zirconium monoxide (ZrO) (space group No. 129); r²SCAN; volume of the unit cell (Z = 2) 51.44 Å³
KSr2SbO (space group P4/mmm); vdW-DF-C09; conventional cell volume 129.9 Å³; number of atoms in the cell 5
YZn<sub>2</sub> (space group No. 227); MACE-MPA-0 (machine-learned potential); cell volume V (24 atoms) 456.3 Å³
HfTa2C3 (space group I4/mmm); GGA-PBE; unit-cell volume 139.2 Å³; number of atoms in the cell 12; volume per atom 11.60 Å³
LaZn5 (space group F-43m); PET-OMAD-S (machine-learned potential); volume of the conventional unit cell (24 atoms) 429.0 Å³; volume per atom 17.87 Å³
TiRu<sub>3</sub> (space group No. 221); r²SCAN; cell volume 56.19 Å³; number of atoms in the cell 4
PbIn<sub>2</sub>O<sub>5</sub> (space group No. 63); r²SCAN; unit cell volume 478.4 Å³; number of atoms in the cell 32; volume per atom 14.95 Å³
Sn<sub>2</sub>SbTe (space group No. 166); r²SCAN; cell volume (hexagonal axes) 362.6 Å³; number of formula units Z 3
TiWCo<sub>5</sub>RhAl<sub>4</sub> (space group No. 47); GGA-PBEsol; volume of the unit cell 148.2 Å³; number of atoms in the cell 12; volume per atom 12.35 Å³
BaSbO<sub>2</sub>Cl (space group No. 63); r2SCAN+rVV10; cell volume (20 atoms) 412.4 Å³
MgZr(BO3)2 (space group R-3); HSE06; unit cell volume (hexagonal axes, Z = 3) 297.0 Å³
Hf<sub>2</sub>BeB<sub>3</sub> (space group No. 25); r²SCAN; unit cell volume 63.06 Å³; number of formula units Z 1